Computed values

When trigonal ZrNiCuAl (P3̄m1, no. 164) is calculated with HSE12s+SOC, the density of electronic states g(E) within roughly 0.2 eV on either side of the Fermi level is 0.429 states/eV per atom.
We ran DFT (r2SCAN) on orthorhombic columbium (Nb) (Fddd, no. 70) and found that its density of electronic states g(E) within roughly 0.2 eV on either side of the Fermi level is 1.073 states/eV per atom and its mean magnitude of the group velocity on the Fermi surface is 5.731 10⁵ m/s.
We ran hybrid DFT (HSE06) on hexagonal CaAuBi (P6₃mc, no. 186) and found that its density of electronic states g(E) within roughly 0.2 eV on either side of the Fermi level is 0.040 states/eV per atom.
When tetragonal NbSiAs (P4/nmm, no. 129) is calculated with BLYP, the density of electronic states g(E) within roughly 0.2 eV on either side of the Fermi level is 0.240 states/eV per atom.
We ran r2SCAN+rVV10 on tetragonal TiNb₂Mn₃ (P4/mmm, no. 123) and found that its density of electronic states g(E) within roughly 0.2 eV on either side of the Fermi level is 0.525 states/eV per atom, its electron spin polarization in an energy window around EF is -47.41 % and its maximum local spin moment is 0.521 μB.
We ran HSE12 on tetragonal LaScRh (P4/nmm, no. 129) and found that its density of electronic states g(E) within roughly 0.2 eV on either side of the Fermi level is 0.852 states/eV per atom.
When orthorhombic Ta₂NbAsB₂ (Amm2, no. 38) is calculated with hybrid DFT (HSE06) (remark: doubtful: this method may have relaxed the cell to another structure than the given one), the density of electronic states g(E) within roughly 0.2 eV on either side of the Fermi level is 0.378 states/eV per atom.
When hexagonal HfCuIn (P6̄2m, no. 189) (+1.5% biaxial strain in (0001), no Poisson relaxation) is calculated with r2SCAN-L, the density of electronic states g(E) within roughly 0.2 eV on either side of the Fermi level is 0.380 states/eV per atom, the strain energy is 7.644 meV atom⁻¹ and the average in-plane normal stress (+ tensile, − compressive) is 4.034 GPa.